DFT results

* trigonal Pt2Al3 (No. 164): EAM (force field) conventional cell volume (5 atoms) 82.01 Å³
* hexagonal ferric orthophosphate (No. 186): r2SCAN+U conventional cell volume (12 atoms) 236.8 Å³
* Na2NiTe (Cmcm): DFT (PBE) conventional cell volume 380.2 Å³, number of atoms in the cell 16
* BaTaO3 (Pm-3m): DFT (PBEsol) conventional cell volume (5 atoms) 67.45 Å³, volume per atom 13.49 Å³
* trigonal SrPb2As2 (No. 164): DFT (r2SCAN) conventional cell volume (5 atoms) 156.0 Å³
* orthorhombic SrMo2O6 (No. 62): DFT (r2SCAN) conventional cell volume 465.5 Å³, number of formula units Z 4
* trigonal Sc2InGaO6 (No. 164): DFT (PBE) conventional cell volume 126.2 Å³, number of formula units Z 1
* trigonal Hg2H (No. 164): PBE+D3 conventional cell volume 55.26 Å³, number of atoms in the cell 3, volume per atom 18.42 Å³
* orthorhombic NiNbF8 (No. 18): r2SCAN+U+rVV10 conventional cell volume 234.8 Å³, number of formula units Z 2
* trigonal YCoTeSe (No. 156): DFT (PBEsol) conventional cell volume (4 atoms) 82.13 Å³, volume per atom 20.53 Å³
* orthorhombic NbPd2 (No. 69): PET-OMAD-S (machine-learned potential) conventional cell volume (Z = 4) 186.7 Å³, volume per atom 15.56 Å³
* SmNi2P2 (Fmmm): HSEsol conventional cell volume (20 atoms) 277.3 Å³
* orthorhombic WMo3Si8 (No. 21): DFT (r2SCAN) conventional cell volume 320.2 Å³, number of formula units Z 2
* hexagonal tricopper silicide (No. 194): DFT (r2SCAN) conventional cell volume (Z = 2) 93.12 Å³, volume per atom 11.64 Å³
* cubic Ce2Ho3Pa3O16 (No. 229): hybrid DFT (HSE06) conventional cell volume (96 atoms) 1227 Å³
* rhombohedral MgZrN2 (No. 166): rSCAN conventional cell volume (hexagonal axes, Z = 3) 136.7 Å³
* rhombohedral Cd2BiI (No. 166): DFT (r2SCAN) conventional cell volume (hexagonal axes) 463.6 Å³, number of formula units Z 3
* orthorhombic Sc2Pd8Zn2InGa3 (No. 71): DFT (r2SCAN) conventional cell volume 496.8 Å³, number of formula units Z 2, volume per atom 15.53 Å³
* Cd2Zn2S3Te (R3m): PET-OMat-S (machine-learned potential) conventional cell volume (hexagonal axes) 605.0 Å³, number of atoms in the cell 24, volume per atom 25.21 Å³
* hexagonal FePtNi6 (No. 187): DFT (PBEsol) conventional cell volume 89.46 Å³, number of formula units Z 1, volume per atom 11.18 Å³
* Y2Rh3Ge (P63/mmc): DFT (r2SCAN) conventional cell volume (12 atoms) 211.8 Å³
* Sc3Sb2O2 (C2/m): DFT (r2SCAN) conventional cell volume 272.6 Å³, number of formula units Z 2
* Cu2CdSiTe2S2 (Fmm2): DFT (PBEsol) conventional cell volume 725.8 Å³, number of formula units Z 4
* monoclinic TiVO4 (No. 5): r2SCAN+U conventional cell volume (48 atoms) 540.0 Å³, volume per atom 11.25 Å³
* Pt3Au3NiSn (Amm2): DFT (PBEsol) conventional cell volume 253.3 Å³, number of atoms in the cell 16
* hexagonal W2GaC (No. 194): DFT (r2SCAN) conventional cell volume 105.9 Å³, number of formula units Z 2, volume per atom 13.24 Å³
* hexagonal lanthanum metal (No. 176): DFT (LDA) conventional cell volume 65.17 Å³, number of atoms in the cell 2, volume per atom 32.58 Å³
* GeBi2Te4 (R3m): rVV10 conventional cell volume (hexagonal axes, Z = 3) 717.5 Å³
* rhombohedral Ba2OS (No. 166): PET-OMat-S (machine-learned potential) conventional cell volume (hexagonal axes, Z = 3) 328.3 Å³, volume per atom 27.36 Å³
* monoclinic AgInSeSO8 (No. 8): DFT (PBEsol) conventional cell volume 341.4 Å³, number of formula units Z 2
* orthorhombic LiMgRuIrSi2 (No. 17): DFT (r2SCAN) conventional cell volume 197.8 Å³, number of formula units Z 2
* rhombohedral Ta2Nb3Mn (No. 166): r2SCAN+rVV10 conventional cell volume (hexagonal axes) 307.4 Å³, number of atoms in the cell 18